DFT results

## Ba4YSbO8 (space group Cmmm)
r2SCAN results
conventional cell volume (Z = 2): 477.8 Å³

## RbCs4F5 (space group C2/m)
r2SCAN+rVV10 results
unit cell volume: 507.5 Å³
number of formula units Z: 2

## Mn3Ge (space group Pm-3n)
r2SCAN results
volume of the unit cell: 112.1 Å³
number of formula units Z: 2
volume per atom: 14.01 Å³

## KMn2O4 (space group C2/m)
r2SCAN+U results
unit-cell volume (Z = 4): 381.4 Å³

## CaLa2YTe4 (space group P2/m)
r2SCAN+rVV10 results
unit-cell volume (Z = 1): 255.0 Å³
volume per atom: 31.87 Å³

## ordered Ga0.5Al0.5Sb0.25As0.75 (space group P-4m2)
rev-vdW-DF2 results
cell volume V (8 atoms): 201.8 Å³
volume per atom: 25.22 Å³

## Pt2NiAg2Cu7 (space group Pmmm)
MACE-MPA-0 (machine-learned potential) results
volume of the unit cell (Z = 1): 162.7 Å³
volume per atom: 13.56 Å³

## MgPbTi2O6 (space group Pmm2)
r2SCAN results
cell volume V (Z = 1): 128.8 Å³
volume per atom: 12.88 Å³

## BaZnTiSe4 (space group P4/nbm)
r2SCAN+D3(BJ) results
unit-cell volume (14 atoms): 406.8 Å³

## CoIrSn4 (space group P4/mmm)
r2SCAN results
unit-cell volume (6 atoms): 122.7 Å³

## 3R-GaSe
vdW-DF3-opt1 results
unit-cell volume (hexagonal axes): 291.5 Å³
number of formula units Z: 6

## BiSbTe (space group P3m1)
PET-MAD-S 1.6 (machine-learned potential) results
unit cell volume: 310.8 Å³
number of atoms in the cell: 9